According to DFT-r2SCAN, NaNb₃O₈ (Pmmn) has a minimum Nb–O interatomic distance of 1.75 Å and a minimum Na–O interatomic distance of 2.31 Å.
At the DFT-r2SCAN level, CrPt12Zn3 (P4/mmm) (-0.5% biaxial strain in the (001) plane) shows a relative change in the (001) interplanar spacing of 0.604 %.
According to DFT-HSE06, Pd₈In (I4/mmm) has a calculated band gap of 0.00 eV.
At the r²SCAN+U level, MnVP₂O₇ (C2) (T/K = 300) shows an a-axis lattice thermal conductivity of 2.3 W/(m K), a LTC along the b-axis of 2.8 W/(m K) and a c-axis phonon thermal conductivity kph of 2.8 W/(m K).
According to r²SCAN+rVV10, MgGe₂Te₃ (Immm) has a VBM-referenced center of mass of the occupied Te 5p partial DOS of -2.97 eV.
At the r²SCAN+U shifted to the HSE06 gap level, RbSrVF₆ (Imma) shows a threshold energy for direct absorption of 1 per micrometer of 6.30 eV, a calculated offset of the absorption onset above the band gap of 2.43 eV, a threshold energy for direct absorption of 10 per micrometer of 7.41 eV, an absorption coefficient at 589 nm from direct transitions of 0.00 per μm and an ideal solar conversion efficiency of a 0.5 micron thick PV cell without phonon-assisted absorption of 0.0 %.
At the DFT-r2SCAN level, tungsten replacing titanium in tetragonal BaTiO₃ (P4mm) (substitution level 1/8) shows a ΔE_sub of 3.70 eV.
At the MN15-L level, Sc₂C (P-3m1) (at 16 gigapascals) shows a calculated band gap of 0.00 eV.
According to DFT-r2SCAN, K₂Pd(SeO₄)₂ (P-1) has a conduction-band effective mass of 6.20 m0.
According to r²SCAN+U, CuBe₃AlO₅ (P3m1) has a ΔEf of -2.77 eV atom⁻¹.
According to TM, a neutral vacant oxygen site (next to 1 Mo) in TiV₂MoO₁₀ (P4) (relative to the pure elements, supercell of 28 atoms) (remark: doubtful: it includes the strain energy of another functional's geometry) has an E_form of 4.24 eV.
At the r²SCAN+rVV10 level, Ta₂O₅(100) with a TiN(001) overlayer (remark: this method failed a lab check: a work of adhesion's change between two substrates) shows an interfacial work of separation of 1.04 J/m^2, a work of adhesion Wad (at most 2γ_metal) of 1.04 J/m^2 and a contact angle of 115 deg.